crystal	space group	system	functional	remark	energy of formation [eV per atom]	experimental value
SrRh<sub>0.5</sub>Ir<sub>1.5</sub>	Fd-3m, No. 227	disordered solid solution	DFT (r2SCAN)	-	-0.32	-
Ga<sub>3</sub>V<sub>2</sub>Ta<sub>3</sub>	P6<sub>3</sub>/mcm, No. 193	-	DFT (r2SCAN)	-	-0.33	-
PtSbSe4	C2/m	-	r²SCAN+rVV10	-	-0.29	-
In<sub>5</sub>Bi<sub>3</sub>O<sub>12</sub>	Ia-3d, No. 230	-	hybrid DFT (HSE06)	-	-1.32	-
Al<sub>2</sub>Pt<sub>3</sub>Mo	P4/mmm, No. 123	-	RPA@r²SCAN	-	-0.74	-
Sc<sub>4</sub>O<sub>4</sub>IBr<sub>3</sub>	Cm, No. 8	-	MACE-MPA-0+D3(BJ) (machine-learned potential)	-	-2.97	-
monoclinic NiP<sub>2</sub>	C2/c, No. 15	-	PBE+D3	D3 may have made this false	-0.44	formation enthalpy -129.3 kJ/mol (298 K, relative to white phosphorus)
CrScNa<sub>2</sub>O<sub>4</sub>	P2/m, No. 10	-	hybrid DFT (HSE06)	-	-2.59	-
Mg8Pt4Pd2ZnIn	P2/m	-	BEEF-vdW	-	-0.65	-
Nb<sub>3</sub>TiP<sub>4</sub>	Pmm2, No. 25	-	PET-OMat-S (machine-learned potential)	-	-0.81	-
TiFe6Ga6	Immm	-	DFT (r2SCAN)	-	-0.21	-
Ni<sub>2</sub>MnFe<sub>3</sub>P<sub>6</sub>O<sub>24</sub>	R3, No. 146	-	r²SCAN+U	-	-2.08	-
NiHfSi<sub>3</sub>	Cmmm, No. 65	-	optPBE-vdW	doubtful: it includes the strain energy of another functional's geometry	-0.43	-
Ca<sub>2</sub>AsI	P3m1, No. 156	-	PET-OMat-S+D3(BJ) (machine-learned potential)	-	-1.48	-
TaZn3	P-6m2	-	r²SCAN+SOC	-	0.05	-
Sn<sub>2</sub>PdAg<sub>5</sub>	R3m, No. 160	-	RPA@r²SCAN	doubtful: it includes the strain energy of another functional's geometry	-0.08	-